| Formula | Space group | System | Functional | Remark | Result |
|---|---|---|---|---|---|
| Ca4PuH10 | R-3m | - | DFT (r2SCAN) | - | magnetization 0.35 T; spin polarization P at the Fermi energy -12 % |
| AlAu | Cmcm | In on the Al site, site fraction 1/12 | hybrid DFT (HSE06) | - | substitution energy 0.5 eV |
| melt-quenched amorphous Al$_{3}$NO$_{3}$ | - | Cl interstitial defect | hybrid DFT (HSE06) | this method failed its lab check in oxides; a learned potential made the glass | σ of ε(+1/0) − E$_{VBM}$ over sites 0.81 eV; σ of ε(0/-1) − E$_{VBM}$ over sites 0.45 eV |
| Cu$_{4}$Te$_{4}$Ti | I$\bar{4}$2m | - | r2SCAN+rVV10 | - | ρ 6.42 g/cm3; signed distance to the hull of all other phases (positive above) 16 meV per atom; E$_{coh}$ per atom 3.82 eV/atom |